DFT results

Within revPBE, Ca2MgNi3H9 [P-3m1] is found to have a cell volume V of 128.1 Å³ and a number of atoms in the cell of 15.
Within rev-vdW-DF2, CdPbPCl [P3m1] is found to have a cell volume V of 202.7 Å³, a number of formula units Z of 2 and a volume per atom of 25.34 Å³.
Within r²SCAN, Ba4Bi2O [I4mm] is found to have a volume of the conventional unit cell (14 atoms) of 530.3 Å³.
alpha-GdB3O6 was studied in GGA-PBEsol, where its unit cell volume equals 388.4 Å³ and its number of formula units Z equals 4.
Within GGA-PBEsol, ordered Ga0.6Al0.4N [R3m] is found to have a cell volume V (hexagonal axes) of 330.3 Å³ and a number of atoms in the cell of 30.
SrTa2O6 [P4/mmm] was studied in LDA, where its volume of the conventional unit cell (Z = 1) equals 120.0 Å³.
CaV3O6 [P42/nmc] was studied in r2SCAN+U, where its volume of the conventional unit cell equals 416.0 Å³, its number of atoms in the cell equals 40 and its volume per atom equals 10.40 Å³.
Hf4CN [P-3m1] was studied in r²SCAN, where its cell volume V equals 95.70 Å³ and its number of formula units Z equals 1.
Sc2S [P4/nmm] was studied in PET-OMat-S (machine-learned potential), where its volume of the unit cell (6 atoms) equals 125.2 Å³.
CaCuSb [P63/mmc] was studied in GGA-PBEsol, where its volume of the conventional unit cell equals 135.2 Å³ and its number of atoms in the cell equals 6.
Within r²SCAN, Nb7C2 [C2/m] is found to have a unit cell volume of 2220 Å³ and a number of atoms in the cell of 144.
SrNd2Al2O7 [I4/mmm] was studied in r²SCAN, where its unit cell volume equals 280.3 Å³ and its number of atoms in the cell equals 24.